r2SCAN+rVV10 run on Ca4GeSe5 (I4, no. 79), at 300 K finished: cubic force at classical thermal amplitudes (% of harmonic) = 20, percentage contribution of four-phonon processes to the scattering of heat-carrying phonons = 21, wave-like tunneling share of κL in percent = 15
r²SCAN run on Ir2PdF9 (P321, no. 150), at 300 K finished: cubic force at classical thermal amplitudes (% of harmonic) = 18, percentage contribution of four-phonon processes to the scattering of heat-carrying phonons = 14, wave-like tunneling share of κL in percent = 8
r²SCAN run on B2SeS2 (I4_1md, no. 109), at 300 K finished: cubic force at classical thermal amplitudes (% of harmonic) = 13, percentage contribution of four-phonon processes to the scattering of heat-carrying phonons = 2, wave-like tunneling share of κL in percent = 1
r²SCAN run on GaOF (P4_12_12, no. 92), at 600 K finished: cubic force at classical thermal amplitudes (% of harmonic) = 22, percentage contribution of four-phonon processes to the scattering of heat-carrying phonons = 14, wave-like tunneling share of κL in percent = 12